Computed values

Compound & Symmetry & System & Theory & Remark & Result \\
\hline
monoclinic Pb$_{2}$Nb$_{2}$O$_{3}$(SeO$_{3}$)$_{4}$ & C2/c, #15 & - & r²SCAN & - & principal EFG component V$_{zz}$ at the Pb site 12.5 ×10²¹ V/m²; η$_{Q}$(Pb) 0.45; principal EFG component V$_{zz}$ at the Nb site 8.21 ×10²¹ V/m²; η$_{Q}$(Nb) 0.41; size of the Nb NMR quadrupolar coupling C$_{Q}$ 63.5 MHz; max. NQR freq. (Nb) 10.4 MHz \\
triclinic Ge$_{2}$WF$_{8}$ & P-1, #2 & - & r2SCAN+U+rVV10 and HSE06 & - & frequency of the most intense IR-active phonon 458 cm-1; IR intensity of the most intense mode 807 km/mol; infrared intensity sum 3902 km/mol; highest polar LO phonon frequency 644 cm-1 \\
trigonal Hf$_{2}$TiNbN$_{4}$ & P3m1, #156 & - & HSE & - & theoretical E$_{g}$ 0.00 eV \\
crystalline Zr$_{3}$YC$_{4}$ in contact with a-HfO$_{2}$, interfacial oxygen 2 nm⁻² & - & - & r²SCAN & a learned potential made the glass & work function of the separated electrode 4.318 eV; rigid work of separation 3.519 J m-2 \\
monoclinic Tl$_{2}$Zr$_{2}$SnSe$_{6}$ & C2/m, #12 & - & r2SCAN+rVV10 & - & per-atom electron population of the occupied Tl(6s) states 1.9; thallium 6s band centre (filled states only, valence band top at zero) -4.90 eV; per-atom electron population of the occupied Tl(6p) states 0.9; per-atom electron population of the occupied Zr(4d) states 2.6; per-atom electron population of the occupied Sn(5s) states 1.9; tin 5s band centre (filled states only, valence band top at zero) -5.41 eV \\
tetragonal Hf$_{2}$GeSiTe$_{2}$ & P-4m2, #115 & - & r²SCAN & - & volumetric mass density 8.43 g cm⁻³; formation energy with respect to competing phases 10 meV/atom; cohesive energy 5.07 eV/atom; DOS(E$_{F}$) 0.21 per eV per atom \\
cubic Fe$_{3}$PdC & Pm-3m, #221 & - & r²SCAN & - & mean atomic volume 11.6 Å3/atom \\
orthorhombic Cu$_{2}$CrF$_{6}$ & Pnnm, #58 & - & r2SCAN+U & - & avg. Bader vol. (Cu) 10.9 Å3; avg. Bader vol. (Cr) 7.6 Å3; avg. Bader vol. (F) 13.9 Å3 \\
orthorhombic MoCoB$_{2}$(210) & Pnma, #62 & non-spin-polarized & r²SCAN & - & electron work function 4.92 eV \\
BiCu$_{3}$O$_{2}$(SeO$_{3}$)$_{2}$Cl francisite & - & - & HSE & - & clamped-ion dielectric permittivity ε(∞) 3.97; index of refraction 1.99; birefringence Δn 0.090; sub-gap reflectivity R 0.110; optical polarizability 25.9 Å³ per formula unit \\
orthorhombic CsK$_{2}$AgCl$_{4}$ & Cmcm, #63 & - & r2SCAN+rVV10 & - & electron density-of-states effective mass 0.52 m_e; effective conduction band density of states (300 K) 9.5e+18 cm⁻³; energy distance from the lowest conduction band to the next 0.30 eV; m$_{h}$ 4.0 m_e; m$_{h}$* (DOS) 8.6 m_e; effective density of states in the valence band at 300 K 6.3e+20 cm⁻³ \\
Ti2WMoS2Se6 & Pmm2 & -1% biaxial strain in the (010) plane & r2SCAN+D3(BJ) & without LO-TO splitting & highest-frequency Γ mode without LO–TO splitting 392 cm-1 \\
orthorhombic NbAl$_{2}$ & Cmmm, #65 & - & r²SCAN & - & shear modulus of elasticity 88.2 GPa; Young modulus 218 GPa; Poisson's ratio ν 0.23; volumetric mass density 5.05 g cm⁻³; bulk modulus B 136 GPa; A$_{U}$ 0.21 \\
MoAlB MAB phase & Cmcm & - & HSE06+SOC & - & undoped conductivity σ along lattice vector c divided by scattering time τ at 300 K 190 ×10¹⁸ per Ω m s; undoped conductivity σ along lattice vector c divided by scattering time τ at 600 K 190 ×10¹⁸ per Ω m s; undoped conductivity σ along lattice vector c divided by scattering time τ at 900 K 190 ×10¹⁸ per Ω m s \\
tetragonal Zr$_{2}$Rh$_{2}$AsP & P-4m2, #115 & - & PET-MAD-S 1.6 (machine-learned potential) & - & mean atomic volume 18.5 Å3/atom \\
tetragonal Bi$_{2}$MnAlO$_{6}$ & P4/mmm, #123 & - & SevenNet-0 (machine-learned potential) & - & mean atomic volume 11.7 Å3/atom \\